Calculated properties

SnTi₃C₂ MAX phase(20-21) surface
functional: r2SCAN
specific surface energy: 1.94 J m⁻²